## B-type scandium(III) oxide (C2/m)
PET-MAD-S 1.6 (machine-learned potential) results
conventional cell volume: 332.6 Å³
number of formula units Z: 6